Computed values

When (NH4)2Cu2P6O18·8H2O (space group No. 2) is calculated with r²SCAN+U+rVV10, the volume of the conventional unit cell is 547.2 Å³ and the number of formula units Z is 1.
We ran PBEsol on V3Rh2Pt (space group No. 123) and found that its volume of the unit cell (6 atoms) is 80.32 Å³.
When La4Ti3O12 (space group No. 148) is calculated with r2SCAN, the unit cell volume (hexagonal axes, 57 atoms) is 702.8 Å³.
We ran r²SCAN+U on RbNiO2 (space group No. 12) and found that its unit cell volume (16 atoms) is 310.1 Å³.
When CeYGa2Br2 (space group No. 156) is calculated with r²SCAN+rVV10, the unit cell volume is 162.1 Å³ and the number of formula units Z is 1.
When NaAu3ZrTe4 (space group No. 215) is calculated with SevenNet-l3i5 (machine-learned potential), the cell volume is 293.7 Å³ and the number of atoms in the cell is 9.
When CdAl5 (space group No. 2) is calculated with PBEsol, the volume of the unit cell (Z = 1) is 103.2 Å³ and the volume per atom is 17.19 Å³.
When C2H6Cd (space group No. 14) is calculated with r²SCAN+D3(BJ), the unit cell volume is 359.5 Å³ and the number of formula units Z is 4.
When AlInSbBi (space group No. 25) is calculated with HSE06, the volume of the conventional unit cell (Z = 1) is 133.8 Å³.
When Sc3HfN3 (space group No. 217) is calculated with r2SCAN, the volume of the unit cell is 738.6 Å³ and the number of formula units Z is 8.
When Ga3SiAsTeSe2 (space group P3m1) is calculated with vdW-DF3-opt2, the cell volume V is 203.1 Å³, the number of atoms in the cell is 8 and the volume per atom is 25.39 Å³.
We ran PBEsol on CsLuCdTe3 (space group No. 63) and found that its unit cell volume is 853.8 Å³ and its number of atoms in the cell is 24.
We ran SevenNet-0 (machine-learned potential) on Ba2CaNbSe6 (space group No. 12) and found that its volume of the conventional unit cell is 604.2 Å³ and its number of formula units Z is 2.
When BaSrHfPbO6 (space group P42/mmc) is calculated with PBEsol, the unit-cell volume is 293.7 Å³ and the number of formula units Z is 2.
We ran r²SCAN+D3(BJ)+SOC on stannite copper cadmium tin selenide and found that its unit cell volume is 385.9 Å³ and its number of atoms in the cell is 16.
We ran PET-OMat-S+D3(BJ) (machine-learned potential) on Mg4Cd4S7Se (space group P3m1) and found that its unit cell volume (16 atoms) is 386.5 Å³ and its volume per atom is 24.16 Å³.
We ran PET-OMat-S+D3(BJ) (machine-learned potential) on cubic sodium metaniobate and found that its unit cell volume (5 atoms) is 63.41 Å³.
We ran r²SCAN+rVV10 on BiMnO2Cl (space group No. 8) and found that its volume of the unit cell is 180.6 Å³ and its number of atoms in the cell is 10.
We ran LDA on HfSi2C3 (space group No. 156) and found that its unit cell volume (Z = 2) is 140.9 Å³.
We ran WC on LiBaP (space group No. 187) and found that its conventional cell volume is 74.49 Å³ and its number of formula units Z is 1.
We ran PBE+D3(BJ) on TaWS2Se2 (space group No. 156) and found that its unit-cell volume is 115.8 Å³ and its number of formula units Z is 1.
We ran r2SCAN on IrSbP (space group No. 18) and found that its cell volume V is 224.3 Å³, its number of atoms in the cell is 12 and its volume per atom is 18.69 Å³.
When Sr2GeO2Te2 (space group No. 12) is calculated with r2SCAN, the cell volume V is 326.5 Å³ and the number of atoms in the cell is 14.
When La3BiS6 (space group Pmn21) is calculated with r2SCAN, the volume of the unit cell is 499.4 Å³, the number of atoms in the cell is 20 and the volume per atom is 24.97 Å³.